trimanganese silicide (Mn3Si) (P6_3/mmc), 120° spin structure | r²SCAN (remark: doubtful) | energy relative to the ferromagnetically initialized state -185.8 meV per Mn atom